When VMo3B4 in P-1 is calculated with LDA (remark: doubtful: it includes the strain energy of another functional's geometry), the energy relative to the ordered Pm structure is 5.103 meV/atom.